DFT results

Crystal  Symmetry  Functional  Result
cubic Li3Pd  Fm-3m  r2SCAN meta-GGA  total spin moment per formula unit 0.00 μB
monoclinic Y3In5S12  P21/m  r2SCAN meta-GGA  net magnetic moment 0.00 μB per formula unit
tetragonal Rh4Be3  I4/mmm  DFT-LDA  total magnetization 0.00 μB per formula unit
monoclinic CsNa2AlO3  C2/m  r2SCAN meta-GGA  magnetic moment 0.00 μB/formula unit